{"formula": "Ca5Se4Te", "sg": "I4/m, No. 87", "xc": "r2SCAN", "cell volume (20 atoms) [Å³]": 548.2, "volume per atom [Å³]": 27.41}
{"formula": "LiPd2Sn", "sg": "Fm-3m, No. 225", "xc": "BLYP", "cell volume [Å³]": 272.4, "number of atoms in the cell": 16}
{"formula": "Mn4Fe3Ni", "sg": "P-4m2, No. 115", "xc": "MEAM (force field)", "cell volume (Z = 1) [Å³]": 96.24}
{"formula": "CeZr7O16", "sg": "P1, No. 1", "xc": "r2SCAN", "cell volume (Z = 1) [Å³]": 291.8}
{"formula": "BiSbOSe2", "sg": "P4/nmm, No. 129", "xc": "r2SCAN+rVV10", "cell volume (10 atoms) [Å³]": 228.5}
{"formula": "K2LiPuCl6", "sg": "P21/c, No. 14", "xc": "r2SCAN+rVV10", "cell volume (Z = 2) [Å³]": 530.8, "volume per atom [Å³]": 26.54}
{"formula": "AlVO4", "sg": "P2/c", "xc": "r2SCAN", "cell volume (12 atoms) [Å³]": 109.3}
{"formula": "Sr3MgRu2O9", "sg": "P21/c, No. 14", "xc": "r2SCAN", "cell volume (60 atoms) [Å³]": 730.2}
{"formula": "TaWAl6", "sg": "Cmmm, No. 65", "xc": "PBEsol", "cell volume (Z = 2) [Å³]": 243.7}
{"formula": "KMg4As3", "sg": "P4/mmm, No. 123", "xc": "r2SCAN", "cell volume (8 atoms) [Å³]": 203.9}
{"formula": "gamma-CuI", "sg": "F-43m", "xc": "MACE-MPA-0 (machine-learned potential)", "cell volume [Å³]": 225.3, "number of formula units Z": 4}
{"formula": "PbFCl-type SrFI", "xc": "PBEsol", "cell volume (6 atoms) [Å³]": 157.1}
{"formula": "Hf3TiZr4N2", "sg": "Fmmm", "xc": "PET-MAD-S 1.6 (machine-learned potential)", "cell volume [Å³]": 714.6, "number of formula units Z": 4}
{"formula": "CoPtNi", "sg": "P3m1, No. 156", "xc": "PBEsol", "cell volume (Z = 1) [Å³]": 36.84}
{"formula": "Sc2InB3N6", "sg": "Amm2, No. 38", "xc": "PBE", "cell volume (24 atoms) [Å³]": 263.8}
{"formula": "Rh8In", "sg": "I4/mmm, No. 139", "xc": "PET-OMat-S (machine-learned potential)", "cell volume (Z = 2) [Å³]": 265.2}
{"formula": "Mg2In2S2Se3", "sg": "P-3m1, No. 164", "xc": "LDA", "cell volume (9 atoms) [Å³]": 209.0, "volume per atom [Å³]": 23.22}
{"formula": "MgLa2SiSe6", "sg": "R-3, No. 148", "xc": "PBEsol", "cell volume (hexagonal axes) [Å³]": 707.7, "number of atoms in the cell": 30}
{"formula": "Zr2AuAl2", "sg": "P4/mbm, No. 127", "xc": "r2SCAN", "cell volume [Å³]": 187.8, "number of formula units Z": 2}
{"formula": "cubic lanthanum gallium oxide", "xc": "PBE", "cell volume (Z = 1) [Å³]": 60.69}
{"formula": "La3YMg2Hf2O12", "sg": "P1, No. 1", "xc": "r2SCAN", "cell volume (Z = 1) [Å³]": 258.2, "volume per atom [Å³]": 12.91}
{"formula": "Ta4Ru5Zn", "sg": "P4/mmm, No. 123", "xc": "PET-OMat-S (machine-learned potential)", "cell volume [Å³]": 155.7, "number of atoms in the cell": 10, "volume per atom [Å³]": 15.57}
{"formula": "Pt2B", "sg": "P63/mmc, No. 194", "xc": "PBEsol", "cell volume [Å³]": 75.06, "number of atoms in the cell": 6}
{"formula": "BaLa2In2S7", "sg": "Pbam, No. 55", "xc": "HSEsol", "cell volume [Å³]": 572.4, "number of formula units Z": 2}
{"formula": "InAl2N3", "sg": "P63mc, No. 186", "xc": "PBE", "cell volume (Z = 2) [Å³]": 149.0, "volume per atom [Å³]": 12.42}
{"formula": "CaYIrRh3", "sg": "R3m, No. 160", "xc": "HSEsol", "cell volume (hexagonal axes) [Å³]": 306.3, "number of atoms in the cell": 18}
{"formula": "Ti8MoWNi6", "sg": "I4/mmm, No. 139", "xc": "MACE-MPA-0 (machine-learned potential)", "cell volume [Å³]": 454.0, "number of atoms in the cell": 32, "volume per atom [Å³]": 14.19}
{"formula": "Ti2MoTl", "sg": "P4/mmm", "xc": "r2SCAN", "cell volume [Å³]": 70.56, "number of formula units Z": 1}
{"formula": "Ba3PbBr8", "sg": "I4/mmm, No. 139", "xc": "r2SCAN", "cell volume (24 atoms) [Å³]": 889.9, "volume per atom [Å³]": 37.08}
{"formula": "Fe6Pt2PdNi", "sg": "P4mm, No. 99", "xc": "PET-OMat-S (machine-learned potential)", "cell volume (10 atoms) [Å³]": 130.1}
{"formula": "lithium gallium disulfide", "sg": "P-4m2, No. 115", "xc": "SOGGA", "cell volume [Å³]": 77.06, "number of formula units Z": 1}
{"formula": "NaSiSe2", "sg": "P-1, No. 2", "xc": "r2SCAN+rVV10", "cell volume (Z = 4) [Å³]": 416.6}